We ran DFT (r2SCAN) on Sr2Au7Zn12 in P-6 and found that its volume of the unit cell (Z = 1) is 377.4 Å³. When Cs$_4$Cd$_6$S$_9$ in P1, no. 1 is calculated with DFT (r2SCAN), the volume of the unit cell is 571.0 Å³, the number of formula units Z is 1 and the volume per atom is 30.05 Å³. When MgZn$_2$Be$_2$Te$_5$ in P2$_1$, no. 4 is calculated with r2SCAN+rVV10, the volume of the unit cell (20 atoms) is 532.4 Å³. We ran AM05 on HfCuAg in I4mm, no. 107 and found that its volume of the unit cell (6 atoms) is 97.34 Å³. When BaEu$_2$NiO$_5$ in Immm, no. 71 is calculated with MACE-MPA-0 (machine-learned potential), the volume of the unit cell (18 atoms) is 262.6 Å³. We ran r2SCAN+rVV10 on BaZnSi2Te6 in P1 and found that its volume of the unit cell is 326.4 Å³ and its number of formula units Z is 1. When VW in P4/nmm, no. 129 is calculated with DFT (PBEsol), the volume of the unit cell is 57.11 Å³ and the number of atoms in the cell is 4. When aktashite (Cu$_6$Hg$_3$As$_4$S$_{12}$) is calculated with r2SCAN+D3(BJ), the volume of the unit cell (hexagonal axes) is 1502 Å³ and the number of atoms in the cell is 75. We ran DFT (r2SCAN) on NaIn$_3$ in Pnma, no. 62 and found that its volume of the unit cell is 427.0 Å³ and its number of formula units Z is 4. When YInAlN$_3$ in I4mm, no. 107 is calculated with DFT-LDA, the volume of the unit cell (Z = 2) is 141.5 Å³ and the volume per atom is 11.79 Å³. We ran DFT-LDA on cesium triiodide in R$\bar{3}$m, no. 166 and found that its volume of the unit cell (hexagonal axes) is 503.2 Å³, its number of atoms in the cell is 12 and its volume per atom is 41.94 Å³. When TlPrHg$_2$Te$_4$ in P$\bar{3}$m1, no. 164 is calculated with r2SCAN+rVV10, the volume of the unit cell (8 atoms) is 284.9 Å³.